PET-MAD-S 1.6 (machine-learned potential) predicts that cubic CsRbLiInCl₆ in F4̄3m has a cell volume of 1076 Å³ and a number of formula units Z of 4.
r2SCAN+rVV10 gives Rh2B3 in P63/mmc a unit cell volume (Z = 2) of 96.89 Å³.